Calculated properties

[r2SCAN+U and HSE06] Ca2CrNbO6 in P21/c: static relative permittivity = 22.2
[DFT (PBEsol)] MgLa2HfO6 in R3: static relative permittivity = 56.3
[DFT (r2SCAN)] 4H-AlN: static relative permittivity = 8.1 [experiment: AlN (4-layer polytype, P63mc): static permittivity = 8.3 (crystalline ALD film on 4H-SiC, Al/N = 1.2 by XPS, MIS capacitor)]
[DFT (PBEsol)] MgHgZn2Se4 in I-42m (remark: doubtful): static relative permittivity = 11.7
[DFT (PBEsol)] 2H-ZnSe (remark: doubtful): static relative permittivity = 10.0 [experiment: ZnSe (sphalerite, F-43m): static permittivity = 9.12 (single crystal, free (constant stress))]
[r2SCAN+rVV10, with HSE06's ε∞] Sr2Mn2Sb2O in P63/mmc: static relative permittivity = 14.7
[r2SCAN and r2SCAN+rVV10] trigonal Te in P3121: static relative permittivity = 43.3 [experiment: static permittivity = 35 (approximate)]
[DFT (r2SCAN)] TlVO2(SO4)·3H2O in P21: static relative permittivity = 8.6
[r2SCAN+U, with HSE06's ε∞] GdTiMoO6 in P21/c: static relative permittivity = 48.5
[DFT (PBEsol)] HfSn3S7Se in R3m (remark: doubtful): static relative permittivity = 22.2
[r2SCAN and HSE06] Pd2AuF8 in C2/m: static relative permittivity = 6.7
[DFT (r2SCAN)] BaBi2Mo4O16 in C2/c: static relative permittivity = 25.6
[DFT (r2SCAN)] K2MoO3(SeO3) in P21/c: static relative permittivity = 8.4
[r2SCAN and r2SCAN+rVV10] BaSnS3 in Pnma: static relative permittivity = 15.7
[r2SCAN+D4] LiBaOH in P4/nmm: static relative permittivity = 19.6
[r2SCAN and r2SCAN+rVV10] Ca6N2Te3 in R-3c: static relative permittivity = 13.8
[DFT (r2SCAN)] BaLaScZrO6 in Pc: static relative permittivity = 31.8
[DFT (r2SCAN)] gamma-TeO2 in P212121: static relative permittivity = 15.2 [experiment: TeO2 (P41212): static permittivity = 23.4 (single crystal, 298 K)]
[r2SCAN and r2SCAN+rVV10] In2S3 in Imm2: static relative permittivity = 11.8 [experiment: In2S3 (β, I41/amd): static permittivity = 13.5 (300 K, n-type)]
[DFT (r2SCAN)] K3Ta3O6(BO3)2 in P-62m: static relative permittivity = 41.1
[DFT (r2SCAN)] CsK2InCl6 in R3, -1% biaxial strain in the (0001) plane: static relative permittivity = 5.5
[DFT (PBEsol)] Cs2PdF6 in P-3m1, under 5 GPa pressure: static relative permittivity = 5.3
[DFT (r2SCAN)] AlTaO4 in Pnc2: static relative permittivity = 20.4
[r2SCAN+D3(BJ)] MgCdZn2S4 in P-42m: static relative permittivity = 8.0